[r2SCAN+rVV10 shifted to the HSE06 gap] Cs₂PtI₂Cl₄ (I4/mmm): refractive index perpendicular to the c axis at 589 nm = 2.10, refractive index n in the crystallographic c direction at λ = 589 nm = 0.36
[r2SCAN shifted to the HSE06 gap] Cs₂CaZn₂O₄ (C2/m): refractive index at 589 nm for light polarized nearly perpendicular to the ab plane = 1.88, refractive index for 589 nm light polarised parallel to the b-axis = 1.92, principal refractive index at 589 nm (6° from a) = 1.92
[r2SCAN shifted to the HSE06 gap] CaAu2F8 (Pnnm): na(589 nm) = 1.47, refractive index for 589 nm light polarised parallel to the b-axis = 1.73, refractive index n in the crystallographic c direction at λ = 589 nm = 1.70
[r2SCAN shifted to the HSE06 gap] PbHfV₂O₈ (P-3m1): refractive index perpendicular to the c axis at 589 nm = 2.06, refractive index n in the crystallographic c direction at λ = 589 nm = 2.15
[r2SCAN shifted to the HSE06 gap] NaInOSe (Pmc2₁): na(589 nm) = 2.27, refractive index for 589 nm light polarised parallel to the b-axis = 2.11, refractive index n in the crystallographic c direction at λ = 589 nm = 2.04
[r2SCAN shifted to the HSE06 gap] Tl₂Pb₂TeO₆ (C2/m): index of refraction at 589 nm for light polarized 50° from the c-axis = 2.37, refractive index for 589 nm light polarised parallel to the b-axis = 2.45, principal refractive index at 589 nm (37° from a) = 2.45
[r2SCAN+rVV10 shifted to the HSE06 gap] 1T-zirconium disulfide: refractive index perpendicular to the c axis at 589 nm = 3.47, refractive index n in the crystallographic c direction at λ = 589 nm = 2.93; vs measured: refractive index 3.14 (in the basal plane), refractive index 1.74 (along c)
[r2SCAN+rVV10 shifted to the HSE06 gap] BaGaAs (Cm): index of refraction at 589 nm for light polarized 17° from the c-axis = 3.76, principal refractive index at 589 nm (35° from a) = 3.86, refractive index for 589 nm light polarised parallel to the b-axis = 5.27
[r2SCAN shifted to the HSE06 gap] La₂HfN₂Se₂ (I4/mmm): refractive index perpendicular to the c axis at 589 nm = 3.04, refractive index n in the crystallographic c direction at λ = 589 nm = 3.18
[r2SCAN shifted to the HSE06 gap] K3AuSn4 (Pmmn): na(589 nm) = 3.34, refractive index for 589 nm light polarised parallel to the b-axis = 3.62, refractive index n in the crystallographic c direction at λ = 589 nm = 2.92
[r2SCAN+U shifted to the HSE06 gap] UB₄O₈ (C2/c): RI at 589 nm (almost normal to the bc plane) = 1.88, refractive index for 589 nm light polarised parallel to the b-axis = 1.88, index of refraction at 589 nm for light polarized 4° from the c-axis = 1.95
[r2SCAN shifted to the HSE06 gap] InWO₄Cl (C2/m): refractive index for 589 nm light polarised parallel to the b-axis = 1.80, principal refractive index at 589 nm (14° from a) = 1.82, index of refraction at 589 nm for light polarized 43° from the c-axis = 1.84
[r2SCAN+U shifted to the HSE06 gap] AgMoF₆ (P-1): principal refractive index at 589 nm (40° from a) = 1.82, 589 nm refractive index along an indicatrix axis inclined at 6° to b = 1.95, index of refraction at 589 nm for light polarized 43° from the c-axis = 2.05
[r2SCAN+rVV10 shifted to the HSE06 gap] K₂LiInBi₂ (Ibam): na(589 nm) = 3.29, refractive index for 589 nm light polarised parallel to the b-axis = 3.63, refractive index n in the crystallographic c direction at λ = 589 nm = 3.56
[r2SCAN+U shifted to the HSE06 gap] V2O3F3 (P1): refractive index at 589 nm nearly normal to the ac plane = 1.72, index of refraction at 589 nm for light polarized 38° from the c-axis = 2.20, principal refractive index at 589 nm (40° from a) = 2.46
[r2SCAN+rVV10 shifted to the HSE06 gap] CsRb₂CaCl₅ (Immm): na(589 nm) = 1.61, refractive index for 589 nm light polarised parallel to the b-axis = 1.59, refractive index n in the crystallographic c direction at λ = 589 nm = 1.61
[r2SCAN+rVV10 shifted to the HSE06 gap] RbK₃Na₂As₂ (P3m1): refractive index perpendicular to the c axis at 589 nm = 3.13, refractive index n in the crystallographic c direction at λ = 589 nm = 3.17
[r2SCAN+rVV10 shifted to the HSE06 gap] RbAlS₃ (Cc): na(589 nm) = 1.90, refractive index for 589 nm light polarised parallel to the b-axis = 1.97, refractive index n for 589 nm light polarised normal to (001) = 2.12
[r2SCAN+U shifted to the HSE06 gap] Rb₃V₂Cl₂F₅ (I4/mmm): refractive index perpendicular to the c axis at 589 nm = 1.59, refractive index n in the crystallographic c direction at λ = 589 nm = 1.63
[r2SCAN shifted to the HSE06 gap + SOC] sodium monouranate (Cmmm): na(589 nm) = 1.65, refractive index for 589 nm light polarised parallel to the b-axis = 1.84, refractive index n in the crystallographic c direction at λ = 589 nm = 1.93
[r2SCAN+rVV10 shifted to the HSE06 gap] C3H3CsN2O3S (P21/c): refractive index at 589 nm for light polarized nearly perpendicular to the ab plane = 1.65, refractive index for 589 nm light polarised parallel to the b-axis = 1.67, principal refractive index at 589 nm (10° from a) = 1.75
[r2SCAN shifted to the HSE06 gap] LaMg₂H₇ (P4₁2₁2): refractive index perpendicular to the c axis at 589 nm = 2.36, refractive index n in the crystallographic c direction at λ = 589 nm = 2.39
[r2SCAN+rVV10 shifted to the HSE06 gap] C₁₅H₁₈O₃S (P2₁): refractive index for 589 nm light polarised parallel to the b-axis = 1.70, RI at 589 nm (almost normal to the bc plane) = 1.75, index of refraction at 589 nm for light polarized 3° from the c-axis = 1.79
[r2SCAN+rVV10 shifted to the HSE06 gap] C₁₁H₁₂ClNO₄ (P-1): principal refractive index at 589 nm (21° from a) = 1.56, 589 nm refractive index along an indicatrix axis inclined at 44° to b = 1.95, index of refraction at 589 nm for light polarized 42° from the c-axis = 2.18